Calculated properties

Q: What does PBEsol+DMFT give for Co3Ni2 (space group #166)?
A: The electronic heat capacity coefficient γ is 61.05 mJ/(mol K²).